First-principles data

amorphous SiZrAlON (22.9 at.% Si, 8.1 at.% Zr, 5.9 at.% Al, 47.3 at.% O and 15.8 at.% N) by r2SCAN (remark: a learned potential made the glass) → ε(0) 9.014
β-Ga2O3, migration of the copper interstitial, charge state +2, unpaired electrons: 1 by r2SCAN (remark: this method missed its lab check) → migration barrier along [0 1 0] 0.19 eV
ZnIn2Ga3 in Cm by r2SCAN → ⟨q_Bader⟩(Zn) -0.17 e, ⟨q_Bader⟩(In) 0.27 e, ⟨q_Bader⟩(Ga) -0.12 e
Ir5Tl in Cmmm, on the lattice of Pt5Tl by HSE06 (remark: without LO-TO splitting) → maximum zone-center phonon frequency (no LO-TO splitting) 174 cm-1
monoclinic C10H5BrCl2N2 in P21, no. 4 by r2SCAN+rVV10 → main component V_zz of the EFG tensor at Br 79.3 ×10²¹ V/m², quadrupole asymmetry parameter for bromine 0.16, magnitude of C_Q(Br) 592 MHz, frequency of the uppermost Br NQR line 297 MHz
Ra2MgPuO6 in Fm-3m by r2SCAN+U → largest local spin moment inside an integration sphere 2.14 Bohr magnetons
RbLiZnH4 in P21/m by r2SCAN → conduction-band density-of-states effective mass 1.7 m_e, effective density of states in the conduction band at 300 K 5.4e+19 cm⁻³, energy difference between the first and second conduction bands 0.16 eV, effective hole mass 3.9 m_e, valence-band density-of-states effective mass 6.5 m_e, N_v at 300 K 4.2e+20 cm⁻³
monoclinic CaAsP in Pm, no. 6 by r2SCAN → ⟨ω_ph⟩ 188 cm-1, θ_D (from mean phonon frequency) 361 K, max. phononic bandgap width 29 cm-1, zero-point energy (ZPE) 35.0 meV atom⁻¹, c_v at 298 K 0.474 J/(g K)